Computed values

Crystal  Space group  Case  Theory  Remark  Result  lab value
PdAuGa4  P4/mmm  -  r2SCAN meta-GGA  -  ε″ (interband, 3 eV) 15; ε″ (interband, 5 eV) 3.9  -
monoclinic SiP2O7  P21/c  -  r2SCAN meta-GGA  without LO-TO splitting  ω_max(Γ) 1304 1/cm  SiP2O7 (cubic, Pa-3): highest zone-centre phonon = 1234 cm⁻¹ (polycrystal, Ag mode, Raman spectroscopy)
K3NpO8Si2  #12  -  r²SCAN shifted to the HSE06 gap  -  direct optical absorption onset E_onset at 1 μm⁻¹ 3.36 eV; calculated blueshift of the absorption onset from the bandgap 0.21 eV; direct optical absorption onset E_onset at 10 μm⁻¹ 4.36 eV; linear absorption coefficient (direct transitions, 589 nm) 0.00 per μm; ideal solar cell efficiency for a 0.5 μm thick absorber with direct absorption only 1.4 %  -
InS4Sb  #10  at a temperature of 600 K  r²SCAN+rVV10  -  lattice contribution to the thermal conductivity parallel to a 4.8 W m-1 K-1; κ_lat (b axis) 5.4 W m-1 K-1; phonon thermal conductivity parallel to c 0.93 W m-1 K-1  -
cubic antiperovskite Ca3GeO  Pm-3m  Ca vacancy  HSE06 hybrid DFT  -  charge-state transition level (0/-1) referenced to the VBM 0.00 eV; charge-state transition level (0/-1) under the CBM 0.49 eV; charge-state transition level (-1/-2) referenced to the VBM 0.01 eV; charge-state transition level (-1/-2) under the CBM 0.47 eV  -
Fe2GaNi5  #69  -  r2SCAN meta-GGA  -  spectral width of the hyperbolic regime 0.00 eV; interband ε2 averaged over 800–2500 nm 38  -
Ir2RhV3  #123  -  r2SCAN meta-GGA  -  (ρλ)_max (worst transport axis) 9.95 ×10⁻¹⁶ Ω m²; current spin polarisation P 4 %  -
Ge2InPt2  #12  -  r2SCAN meta-GGA  -  (ρλ)_max (worst transport axis) 22.4 ×10⁻¹⁶ Ω m²  -
In5La2Sn  #55  -  r2SCAN meta-GGA  -  real part of the dielectric constant at a wavelength of 633 nm -18; imaginary part of the dielectric function at 633 nm 22  -
CSr2  #225  -  r2SCAN meta-GGA  -  magnetic moment per atom 0.00 μB/atom  -
Au2O4Zn  #141  -  r²SCAN+U  -  V/N 14.2 A^3/atom  -
Au2PbY2  #136  v_Au^0, in the gold-rich limit  r2SCAN meta-GGA  -  formation energy without structural relaxation 1.79 eV  -
BiP2Sc6Te3  #12  -  r2SCAN meta-GGA  -  ⟨q_Bader⟩(Sc) 1.60 e; ⟨q_Bader⟩(Bi) -1.52 e; ⟨q_Bader⟩(P) -2.04 e; ⟨q_Bader⟩(Te) -1.33 e  -
Cr3Mn3O16V2  #1  -  r²SCAN+U  -  number of electrons in occupied 2p states per O atom 4.8; centroid of the occupied O 2p PDOS (E_VBM = 0) -3.66 eV  -
BaY2O4 (barium yttrium oxide)  #63  -  r2SCAN meta-GGA  -  V/N 15.8 A^3/atom  -
Cl6Mg2Pb  #162  -  HSE06 hybrid DFT  -  unit-cell edge length a 6.496 Å; lattice constant c 6.255 Å; mass density 3.403 g/cm^3; mean distance to the closest neighbouring atom 2.551 Å; minimum distance from Mg to its nearest neighbors 2.504 Å; distance from magnesium to the furthest atom in its first coordination sphere 2.504 Å  -
LiF (lithium fluoride)  #194  -  HSE06 hybrid DFT  -  calculated smallest valence-to-conduction band gap at the same k-point 9.918 eV  LiF (Fm-3m): band gap = 13.7 eV (single crystal, direct)
SiTe (silicon monotelluride)  #36  holes  HSE06+SOC  -  thermoelectric power (TEP) at 300 K with doping of 1e+18 per cubic centimetre 545 μV/K; thermoelectric power (TEP) at 300 K with doping of 1e+19 per cubic centimetre 351 μV/K; thermoelectric power (TEP) at 300 K with doping of 1e+20 per cubic centimetre 186 μV/K; thermoelectric power (TEP) at 300 K with doping of 1e+21 per cubic centimetre 74 μV/K  -
AsMo3P6SbW  #8  -  GAM  -  calculated E_gap 0.00 eV  -
CoPtY4  #15  -  r2SCAN meta-GGA  -  d(log moment)/d(log volume) 1.44; bulk modulus (K) 53.9 GPa  -
CaGeO5Ti  #15  v_O, 4e site at (0, 0.07, 0.25), most favorable growth conditions for the defect  r²SCAN with HSE06 band edges  further charges may be stable; By its imaginary polar vibration the perfect crystal would distort at 0 K, and these numbers are for the undistorted form  formation energy for EF in the middle of the band gap -0.89 eV  -
AgKMgSe2  #12  Zn_Mg, sublattice concentration 1/6  DFT (PBEsol)  -  calculated widest gap in the density of states around EF 1.682 eV; calculated E_LUMO − E_HOMO 1.682 eV  -
C20H32CdN4O6S2  P-1  -  r²SCAN+rVV10  -  C44 15.1 GPa; C55 6.4 GPa; C66 6.9 GPa; C14 1.0 GPa; C15 0.7 GPa; C16 -1.5 GPa  -
Li2WOF5  Cm  -  AM05  -  near-Fermi-level density of states (DOS, window half-width ≈ 0.2 eV) 0.583 states/eV per atom  -
spinel cadmium manganite  -  -  r²SCAN+U  -  ⟨q_Bader⟩(Cd) 1.29 e; ⟨q_Bader⟩(Mn) 1.81 e; ⟨q_Bader⟩(O) -1.23 e  -
NiO5Sc2  #12  -  r²SCAN+U  -  formation enthalpy -2.74 eV atom⁻¹  -
KGdS4  P4/nbm  (110) surface  r2SCAN meta-GGA  -  E_surf 0.42 J m-2  -
FeSe (iron selenide)  #194  -  PBEsol+SOC  not the ground state  magnetic moment per atom 1.17 μB/atom  -
Ca2O6SbSc  #11  -  HSE06 hybrid DFT  -  calculated minimum direct band gap 4.81 eV; calculated band gap with SOC 4.72 eV; calculated minimum direct band gap with spin-orbit coupling 4.81 eV  -
Fe2C (diiron carbide)  #140  at a pressure of 4 GPa  r2SCAN meta-GGA  -  magnetic moment per atom 1.52 μB/atom  Fe2C (ε) at ambient pressure: saturation moment per atom = 1.15 μB
As12Ni16Tm5Zr3  #189  -  r2SCAN meta-GGA  -  EFG tensor eigenvalue Vzz for Zr -4.14 ×10²¹ V/m²; asymmetry parameter of the electric field gradient at Zr 0.50; Zr NQCC (absolute value) 17.6 MHz; highest zero-field quadrupole resonance frequency of the Zr nuclei 5.06 MHz  -
ilmenite-type manganese titanate  -  -  r²SCAN+U  -  magnetic moment per atom 0.00 μB/atom  -